DFT results

Calculations on rhombohedral Ba2SrW2O9 (space group R-3m) with HSE06 (remark: doubtful: it includes the strain energy of another functional's geometry) yield an enthalpy of mixing ΔH_mix from the R-3m end members Ba3W2O9 and Sr3W2O9 of -8.704 meV atom⁻¹.